rev-vdW-DF2 predicts that YOI (space group R-3m) has a mean electron mass of 1.27 m_e.
r²SCAN predicts that Sr4Nb2O9 (space group Immm, no. 71) has a mean electron mass of 1.10 m_e.
GGA-PBEsol predicts that In2Al2As3Sb (space group Cm) has a mean electron mass of 0.04 m_e.
DFT-LDA predicts that GeAs2S4 (space group R-3m, no. 166) has a mean electron mass of 0.21 m_e.
r²SCAN predicts that AcPuN2Br (space group P21/m, no. 11) has a mean electron mass of 14.00 m_e.
AK13 gives Al4P2AsSb (space group R3m, no. 160) a mean electron mass of 0.47 m_e.
HLE17 gives moissanite-6H (SiC) (remark: doubtful: the k-points may have missed a band edge, or a crossing of bands) a mean electron mass of 0.65 m_e. Experiment gives SiC (P63mc) an electron mass of 0.69 m_e (6H).
rVV10 predicts that C4H20Cl6Ir2O6 (space group P-1, no. 2) ((001) plane strained biaxially by +1.6%, remaining dimensions unchanged) (remark: doubtful) has a mean electron mass of 3.54 m_e.
r²SCAN gives NaTlPtO4 (space group Imma) a mean electron mass of 0.64 m_e.
rSCAN gives Cs3AgMoWO8 (space group P3m1, no. 156) a mean electron mass of 1.43 m_e.
r2SCAN+rVV10 gives C14H8ClCrHgNO3 (space group P21, no. 4) a mean electron mass of 3.60 m_e.
r2SCAN+D3(BJ) gives MgV2F6 (space group C2/m, no. 12) (remark: not the ground state) a mean electron mass of 0.62 m_e.
r²SCAN gives Tb2O(SeO3)2 (space group P42/ncm) a mean electron mass of 1.40 m_e.
AM05 predicts that BAl4As5 (space group I-4, no. 82) has a mean electron mass of 0.32 m_e.
r2SCAN+rVV10 gives C12H11CdN9O3 (space group C2, no. 5) a mean electron mass of 4.40 m_e.
r2SCAN+rVV10 gives CdBeTe2 (space group Pmn21, no. 31) a mean electron mass of 0.38 m_e.
r2SCAN+U+rVV10 predicts that RbLiFe2Br8 (space group C2/m, no. 12) has a mean electron mass of 38.00 m_e.
r2SCAN+rVV10 gives CsPuS2 (space group R-3m, no. 166) a mean electron mass of 9.60 m_e.
GGA-PBEsol gives RuN3O3Br (space group P63mc, no. 186) (lattice fixed to that of FeN3O3Br) (remark: doubtful) a mean electron mass of 9.14 m_e.
r²SCAN predicts that BaLaON (space group Pca21) has a mean electron mass of 0.48 m_e.
r2SCAN+D3(BJ) gives ZrSnPtS6 (space group P3m1, no. 156) a mean electron mass of 0.59 m_e.
r2SCAN+rVV10 gives C5H10 (space group P21/c, no. 14) a mean electron mass of 1.30 m_e.
r²SCAN gives BaLaCuRuO6 (space group P1, no. 1) a mean electron mass of 1.90 m_e.
r2SCAN-L gives Ca3Y2MoO9 (space group P-3m1, no. 164) (remark: doubtful) a mean electron mass of 0.88 m_e.
r²SCAN gives Cs2NaScCl6 double perovskite (lattice fixed to that of Cs2NaTbCl6) (remark: doubtful) a mean electron mass of 3.67 m_e.
r2SCAN+rVV10 gives CaErAgTe3 (space group P21/m, no. 11) a mean electron mass of 0.36 m_e.
r2SCAN+U+rVV10 gives YCrBr6 (space group C2, no. 5) a mean electron mass of 3.00 m_e.
r2SCAN+rVV10 predicts that C10H9N3O4 (space group P-1, no. 2) has a mean electron mass of 7.80 m_e.
r²SCAN gives Ba3ZrTi2O9 (space group Pmm2, no. 25) (+2% (010) biaxial strain) a mean electron mass of 0.86 m_e.
optB88-vdW gives Cs2H2FBr3 (space group Fmm2, no. 42) a mean electron mass of 0.36 m_e.
rMS-RPBEl predicts that Fr2SeS2 (space group Cmc21, no. 36) has a mean electron mass of 0.78 m_e.
r²SCAN predicts that Be2Cd2SeS3 (space group Pm, no. 6) has a mean electron mass of 0.26 m_e.